Simulation summary

r2SCAN+rVV10 run on C10H8Er2N4O14S (C2/c) finished: average net Bader charge per Er atom = 2.32 e, average net Bader charge per C atom = 1.11 e, average net Bader charge per O atom = -1.32 e, average net Bader charge per N atom = -1.32 e, average net Bader charge per H atom = 0.49 e, average net Bader charge per S atom = 4.06 e
r2SCAN+rVV10 run on K2PbSeS (P21/m) finished: average net Bader charge per K atom = 0.81 e, average net Bader charge per Pb atom = 0.69 e, average net Bader charge per Se atom = -1.09 e, average net Bader charge per S atom = -1.22 e
r2SCAN meta-GGA run on AcBeZrN3 (P21/m) finished: average net Bader charge per Be atom = 1.70 e, average net Bader charge per Ac atom = 2.03 e, average net Bader charge per Zr atom = 2.34 e, average net Bader charge per N atom = -2.03 e
r2SCAN+rVV10 run on SrAgMnTe3 (P21/m) finished: average net Bader charge per Ag atom = 0.03 e, average net Bader charge per Sr atom = 1.46 e, average net Bader charge per Mn atom = 0.99 e, average net Bader charge per Te atom = -0.83 e